Simulation summary

Formula & Space group & System & Method & Result \\
\hline
hexagonal RaO & No. 194 & - & HSE06 & computed electronic band gap 3.3 eV \\
trigonal Mg$_{3}$NiIn$_{3}$Ge$_{2}$ & No. 157 & neutral In vacancy, 27-atom supercell & GAM & DOS within ~0.4 eV of E$_{F}$ 0.383 states/eV per atom \\